First-principles data

crystal	space group	functional	589 nm refractive index along an indicatrix axis inclined at 27° to b	n(589 nm) at 18° from c	index of refraction at 41° to the a-axis for a wavelength of 589 nm
AgCu3F7	P-1	r²SCAN shifted to the HSE06 gap	1.62	1.68	1.78